Simulation summary

When beta-indium monoselenide (space group P63/mmc, no. 194) is calculated with PBE+D3(BJ), the volume of the unit cell is 233.9 Å³ and the number of formula units Z is 4.
We ran r²SCAN+U on Pr2NiZrO6 (space group P21/c, no. 14) and found that its volume of the unit cell is 260.2 Å³ and its number of formula units Z is 2.
When Th3HfO8 (space group Cmmm, no. 65) is calculated with r²SCAN, the volume of the unit cell (Z = 2) is 328.1 Å³ and the volume per atom is 13.67 Å³.
We ran PBE on ReNi2In (space group Fm-3m, no. 225) and found that its volume of the unit cell is 226.3 Å³ and its number of atoms in the cell is 16.
When MoMn4Fe3 (space group Fmmm, no. 69) is calculated with r²SCAN, the volume of the unit cell (32 atoms) is 412.8 Å³.
We ran PET-OMat-S (machine-learned potential) on PtZnAl4 (space group I422, no. 97) and found that its volume of the unit cell (Z = 2) is 194.9 Å³ and its volume per atom is 16.24 Å³.
We ran BEEF-vdW on Ge2H12B2N2 (space group P21/c, no. 14) and found that its volume of the unit cell (Z = 2) is 409.0 Å³ and its volume per atom is 11.36 Å³.
We ran r²SCAN on U3Zr5N8 (space group R-3m) and found that its volume of the unit cell (hexagonal axes) is 622.6 Å³ and its number of formula units Z is 3.
When LaNi4Co (space group Cmmm, no. 65) is calculated with SevenNet-l3i5 (machine-learned potential), the volume of the unit cell is 171.6 Å³ and the number of atoms in the cell is 12.
We ran HSE06 on TaWRu4 (space group Cmmm) and found that its volume of the unit cell is 180.1 Å³ and its number of formula units Z is 2.
When Ru2SiP (space group Pmn21, no. 31) is calculated with r²SCAN, the volume of the unit cell (Z = 2) is 106.2 Å³ and the volume per atom is 13.27 Å³.
When HgInNiO4 (space group Imma, no. 74) is calculated with PBE+U, the volume of the unit cell (Z = 4) is 372.7 Å³ and the volume per atom is 13.31 Å³.
We ran r²SCAN on MnFeNi2 (space group P4/mmm, no. 123) and found that its volume of the unit cell (Z = 1) is 47.16 Å³.
When FrLiSe (space group P4/nmm) is calculated with r²SCAN+rVV10, the volume of the unit cell (6 atoms) is 177.4 Å³ and the volume per atom is 29.57 Å³.
When AgFeBr4 (space group I-4, no. 82) is calculated with r²SCAN+rVV10, the volume of the unit cell (12 atoms) is 364.2 Å³.
When CsRbPdH4 (space group I-4m2) is calculated with HSE06, the volume of the unit cell (Z = 2) is 331.2 Å³.
When PdPt5Cu2 (space group I4/mmm, no. 139) is calculated with r²SCAN+SOC, the volume of the unit cell (Z = 2) is 229.1 Å³.
We ran r²SCAN+rVV10 on GaAl4Sb5 (space group Imm2, no. 44) and found that its volume of the unit cell (20 atoms) is 580.6 Å³.
We ran vdW-DF-cx on TiV2Ir (space group F-43m, no. 216) and found that its volume of the unit cell (Z = 4) is 219.3 Å³ and its volume per atom is 13.71 Å³.
We ran r²SCAN+rVV10 on Zr2Te3 (space group R-3, no. 148) and found that its volume of the unit cell (hexagonal axes, Z = 6) is 850.5 Å³.
When Ga5As4Sb (space group Imm2) is calculated with GFN1-xTB (tight binding), the volume of the unit cell is 500.2 Å³ and the number of atoms in the cell is 20.
When Nb2VSe4 (space group P21/m, no. 11) is calculated with r²SCAN, the volume of the unit cell (Z = 2) is 304.9 Å³ and the volume per atom is 21.78 Å³.
When NbRu6Al5 (space group Immm, no. 71) is calculated with r²SCAN, the volume of the unit cell is 328.8 Å³ and the number of atoms in the cell is 24.
When Sn2GeSi3P8 (space group Pm) is calculated with PBEsol, the volume of the unit cell is 331.6 Å³ and the number of formula units Z is 1.